Calculated properties

PBEsol run on Hg1 Na2 S1 Se3 Sn1 (space group Cm, #8) finished: elastic Debye temperature = 141.6 K
PBEsol run on Mg-Y-Au-Ga compound MgYAuGa (space group F-43m, #216) finished: elastic Debye temperature = 236.7 K
PBEsol run on ZrAuAl (space group P-6m2) finished: elastic Debye temperature = 339.1 K
PBEsol run on MgCd3SSe3 (space group P3m1) finished: elastic Debye temperature = 197.6 K
PBEsol run on Sr-Rh-Zn compound SrRhZn (space group P-6m2, #187) finished: elastic Debye temperature = 236.6 K
PBEsol run on magnesium zinc molybdenum nitride (MgZnMo2N4) (space group P-3m1, #164) finished: elastic Debye temperature = 653.5 K
PBEsol run on RbMgAuSe2 (space group Cmme) finished: elastic Debye temperature = 126.8 K
PBEsol run on Nb-Ni-Cu-Al compound NbNiCuAl (space group I-4m2, #119) finished: elastic Debye temperature = 381.7 K
PBEsol run on B1 In2 Sb3 (space group I-4m2, #119) finished: elastic Debye temperature = 211.1 K
PBEsol run on Al3 N2 P1 (space group Imm2, #44) finished: elastic Debye temperature = 724.4 K
PBEsol run on gallium scandium indium nitride (GaSc2In2N5) (space group C2/m, #12) finished: elastic Debye temperature = 614.1 K
PBEsol run on strontium tin selenide (SrSnSe2) (space group P4/mmm, #123) finished: elastic Debye temperature = 242.0 K
SevenNet-l3i5 (machine-learned potential) run on Al1 B1 Ga4 P4 Sb2 (space group Cm, #8) finished: elastic Debye temperature = 320.4 K
r2SCAN run on strontium bismuth oxide (Sr2Bi2O7) (space group C2/m, #12) finished: elastic Debye temperature = 224.5 K
PBEsol run on monoclinic Ag2CO3, at 4 GPa finished: elastic Debye temperature = 267.7 K
PBEsol run on Cu2CaGeS4 (space group I-42m) finished: elastic Debye temperature = 249.8 K
PBEsol run on Al1 Cl2 F4 Tl1 (space group C2/m, #12) finished: elastic Debye temperature = 273.3 K
PBEsol run on strontium magnesium telluride (Sr4MgTe5) (space group I4/mmm, #139) finished: elastic Debye temperature = 216.2 K
HSE06 run on Mo-Pt-Cu compound MoPtCu (space group P-6m2, #187) finished: elastic Debye temperature = 380.3 K
PBEsol run on Pd-Mg-Zn compound Pd10MgZn (space group C2/m, #12) finished: elastic Debye temperature = 314.3 K
r2SCAN run on Fe1 P1 Te1 (space group P21/c, #14) finished: elastic Debye temperature = 509.8 K
PBEsol run on C1 Si1 (space group I212121, #24) finished: elastic Debye temperature = 921.2 K [observed: C1 Si1 (phase not stated): Debye temperature 1150 K (300 K)]
PBEsol run on Al3 Ir1 Sc1 Sn2 Y2 (space group Amm2, #38) finished: elastic Debye temperature = 371.9 K
PBEsol run on ZrTiNi2Si2 (space group P-4m2), on the lattice of ZrTiPt2Si2 finished: elastic Debye temperature = 444.4 K